SrHo2S4 (Pnma); DFT-r2SCAN; entropy of lattice vibrations at 50 K 25.2 J/(mol K); entropy of lattice vibrations at 100 K 79.1 J/(mol K); entropy of lattice vibrations at 200 K 169.4 J/(mol K); entropy of lattice vibrations at 298 K 231.7 J/(mol K); entropy of lattice vibrations at 600 K 349.3 J/(mol K); entropy of lattice vibrations at 1000 K 437.5 J/(mol K)
W2N (P63/mmc); DFT-r2SCAN; entropy of lattice vibrations at 50 K 4.8 J/(mol K); entropy of lattice vibrations at 100 K 20.4 J/(mol K); entropy of lattice vibrations at 200 K 50.1 J/(mol K); entropy of lattice vibrations at 298 K 73.2 J/(mol K); entropy of lattice vibrations at 600 K 120.3 J/(mol K); entropy of lattice vibrations at 1000 K 157.2 J/(mol K)
Zn3CdS4 (P-43m, #215); DFT-r2SCAN; entropy of lattice vibrations at 50 K 29.6 J/(mol K); entropy of lattice vibrations at 100 K 84.0 J/(mol K); entropy of lattice vibrations at 200 K 179.2 J/(mol K); entropy of lattice vibrations at 298 K 248.8 J/(mol K); entropy of lattice vibrations at 600 K 380.8 J/(mol K); entropy of lattice vibrations at 1000 K 481.6 J/(mol K)
BiRb3O3 (P2_13, #198); DFT-r2SCAN; entropy of lattice vibrations at 50 K 49.0 J/(mol K); entropy of lattice vibrations at 100 K 114.8 J/(mol K); entropy of lattice vibrations at 200 K 205.8 J/(mol K); entropy of lattice vibrations at 298 K 266.0 J/(mol K); entropy of lattice vibrations at 600 K 381.5 J/(mol K); entropy of lattice vibrations at 1000 K 469.0 J/(mol K)
FeKSe2 (C2/c, #15); r2SCAN+rVV10; entropy of lattice vibrations at 50 K 26.0 J/(mol K); entropy of lattice vibrations at 100 K 65.2 J/(mol K); entropy of lattice vibrations at 200 K 121.2 J/(mol K); entropy of lattice vibrations at 298 K 158.4 J/(mol K); entropy of lattice vibrations at 600 K 226.0 J/(mol K); entropy of lattice vibrations at 1000 K 276.8 J/(mol K)
NiMg3O4 (Cmmm, #65); r2SCAN+U; entropy of lattice vibrations at 50 K 1.6 J/(mol K); entropy of lattice vibrations at 100 K 13.6 J/(mol K); entropy of lattice vibrations at 200 K 64.8 J/(mol K); entropy of lattice vibrations at 298 K 116.8 J/(mol K); entropy of lattice vibrations at 600 K 236.0 J/(mol K); entropy of lattice vibrations at 1000 K 333.6 J/(mol K)
SnMn2MgO6 (R3, #146); r2SCAN+U; entropy of lattice vibrations at 50 K 6 J/(mol K); entropy of lattice vibrations at 100 K 31 J/(mol K); entropy of lattice vibrations at 200 K 102 J/(mol K); entropy of lattice vibrations at 298 K 169 J/(mol K); entropy of lattice vibrations at 600 K 319 J/(mol K); entropy of lattice vibrations at 1000 K 440 J/(mol K)
PtFe7 (Im-3m, #229); DFT-r2SCAN; entropy of lattice vibrations at 50 K 10.4 J/(mol K); entropy of lattice vibrations at 100 K 54.4 J/(mol K); entropy of lattice vibrations at 200 K 148.8 J/(mol K); entropy of lattice vibrations at 298 K 218.4 J/(mol K); entropy of lattice vibrations at 600 K 351.2 J/(mol K); entropy of lattice vibrations at 1000 K 452.0 J/(mol K)
NiZnGeO4 (P4_122, #91); r2SCAN+U; entropy of lattice vibrations at 50 K 4.2 J/(mol K); entropy of lattice vibrations at 100 K 23.1 J/(mol K); entropy of lattice vibrations at 200 K 71.4 J/(mol K); entropy of lattice vibrations at 298 K 116.9 J/(mol K); entropy of lattice vibrations at 600 K 220.5 J/(mol K); entropy of lattice vibrations at 1000 K 304.5 J/(mol K)
CuAsTe3 (Cmc2_1, #36); r2SCAN+rVV10; entropy of lattice vibrations at 50 K 43.0 J/(mol K); entropy of lattice vibrations at 100 K 100.0 J/(mol K); entropy of lattice vibrations at 200 K 176.5 J/(mol K); entropy of lattice vibrations at 298 K 224.5 J/(mol K); entropy of lattice vibrations at 600 K 310.5 J/(mol K); entropy of lattice vibrations at 1000 K 374.0 J/(mol K)
AlCs3Ge2O7 (C2/c, #15); DFT-r2SCAN; entropy of lattice vibrations at 50 K 61 J/(mol K); entropy of lattice vibrations at 100 K 143 J/(mol K); entropy of lattice vibrations at 200 K 266 J/(mol K); entropy of lattice vibrations at 298 K 359 J/(mol K); entropy of lattice vibrations at 600 K 554 J/(mol K); entropy of lattice vibrations at 1000 K 711 J/(mol K)
Cr2Zn2O7 (C2/c, #15); r2SCAN+U; entropy of lattice vibrations at 50 K 22 J/(mol K); entropy of lattice vibrations at 100 K 68 J/(mol K); entropy of lattice vibrations at 200 K 161 J/(mol K); entropy of lattice vibrations at 298 K 238 J/(mol K); entropy of lattice vibrations at 600 K 400 J/(mol K); entropy of lattice vibrations at 1000 K 534 J/(mol K)
ZnCu2Zr (Fm-3m, #225); DFT-r2SCAN; entropy of lattice vibrations at 50 K 15.6 J/(mol K); entropy of lattice vibrations at 100 K 50.8 J/(mol K); entropy of lattice vibrations at 200 K 106.8 J/(mol K); entropy of lattice vibrations at 298 K 144.0 J/(mol K); entropy of lattice vibrations at 600 K 212.0 J/(mol K); entropy of lattice vibrations at 1000 K 262.4 J/(mol K)
Ca3GeN3 (R-3); DFT-r2SCAN; entropy of lattice vibrations at 50 K 6.3 J/(mol K); entropy of lattice vibrations at 100 K 31.5 J/(mol K); entropy of lattice vibrations at 200 K 93.1 J/(mol K); entropy of lattice vibrations at 298 K 144.9 J/(mol K); entropy of lattice vibrations at 600 K 253.4 J/(mol K); entropy of lattice vibrations at 1000 K 339.5 J/(mol K)
K2CrOF5 (Cmcm); r2SCAN+U; entropy of lattice vibrations at 50 K 34.2 J/(mol K); entropy of lattice vibrations at 100 K 92.7 J/(mol K); entropy of lattice vibrations at 200 K 187.2 J/(mol K); entropy of lattice vibrations at 298 K 257.4 J/(mol K); entropy of lattice vibrations at 600 K 398.7 J/(mol K); entropy of lattice vibrations at 1000 K 509.4 J/(mol K)
Ru4Sr4O11 (P1, #1); DFT-r2SCAN; entropy of lattice vibrations at 50 K 32 J/(mol K); entropy of lattice vibrations at 100 K 122 J/(mol K); entropy of lattice vibrations at 200 K 302 J/(mol K); entropy of lattice vibrations at 298 K 446 J/(mol K); entropy of lattice vibrations at 600 K 745 J/(mol K); entropy of lattice vibrations at 1000 K 978 J/(mol K)
MgSrSe2 (R-3m, #166); r2SCAN+rVV10; entropy of lattice vibrations at 50 K 15.2 J/(mol K); entropy of lattice vibrations at 100 K 52.0 J/(mol K); entropy of lattice vibrations at 200 K 109.2 J/(mol K); entropy of lattice vibrations at 298 K 146.8 J/(mol K); entropy of lattice vibrations at 600 K 214.8 J/(mol K); entropy of lattice vibrations at 1000 K 265.6 J/(mol K)
Sr6Ge5N2 (Pmmn, #59); DFT-r2SCAN; entropy of lattice vibrations at 50 K 53 J/(mol K); entropy of lattice vibrations at 100 K 169 J/(mol K); entropy of lattice vibrations at 200 K 344 J/(mol K); entropy of lattice vibrations at 298 K 462 J/(mol K); entropy of lattice vibrations at 600 K 680 J/(mol K); entropy of lattice vibrations at 1000 K 842 J/(mol K)
LaO2 (P-1, #2); DFT-r2SCAN; entropy of lattice vibrations at 50 K 6.9 J/(mol K); entropy of lattice vibrations at 100 K 22.8 J/(mol K); entropy of lattice vibrations at 200 K 53.7 J/(mol K); entropy of lattice vibrations at 298 K 77.4 J/(mol K); entropy of lattice vibrations at 600 K 124.8 J/(mol K); entropy of lattice vibrations at 1000 K 162.0 J/(mol K)
RuSrO4 (I4_1/a, #88); DFT-r2SCAN; entropy of lattice vibrations at 50 K 15.6 J/(mol K); entropy of lattice vibrations at 100 K 49.2 J/(mol K); entropy of lattice vibrations at 200 K 108.0 J/(mol K); entropy of lattice vibrations at 298 K 151.8 J/(mol K); entropy of lattice vibrations at 600 K 242.4 J/(mol K); entropy of lattice vibrations at 1000 K 315.6 J/(mol K)
SrAuF4 (I4/mcm); DFT-r2SCAN; entropy of lattice vibrations at 50 K 20.4 J/(mol K); entropy of lattice vibrations at 100 K 60.6 J/(mol K); entropy of lattice vibrations at 200 K 132.0 J/(mol K); entropy of lattice vibrations at 298 K 183.0 J/(mol K); entropy of lattice vibrations at 600 K 282.0 J/(mol K); entropy of lattice vibrations at 1000 K 357.0 J/(mol K)
CoMgSiO4 (Pnma, #62); r2SCAN+U; entropy of lattice vibrations at 50 K 3.5 J/(mol K); entropy of lattice vibrations at 100 K 18.9 J/(mol K); entropy of lattice vibrations at 200 K 63.7 J/(mol K); entropy of lattice vibrations at 298 K 106.4 J/(mol K); entropy of lattice vibrations at 600 K 204.4 J/(mol K); entropy of lattice vibrations at 1000 K 287.0 J/(mol K)
LaSeO3F (P-1, #2); DFT-r2SCAN; entropy of lattice vibrations at 50 K 23.4 J/(mol K); entropy of lattice vibrations at 100 K 60.6 J/(mol K); entropy of lattice vibrations at 200 K 121.8 J/(mol K); entropy of lattice vibrations at 298 K 166.8 J/(mol K); entropy of lattice vibrations at 600 K 259.2 J/(mol K); entropy of lattice vibrations at 1000 K 332.4 J/(mol K)
holmium orthoniobate (HoNbO4) (C2/c, #15); DFT-r2SCAN; entropy of lattice vibrations at 50 K 7.2 J/(mol K); entropy of lattice vibrations at 100 K 29.4 J/(mol K); entropy of lattice vibrations at 200 K 77.4 J/(mol K); entropy of lattice vibrations at 298 K 118.2 J/(mol K); entropy of lattice vibrations at 600 K 207.6 J/(mol K); entropy of lattice vibrations at 1000 K 280.2 J/(mol K)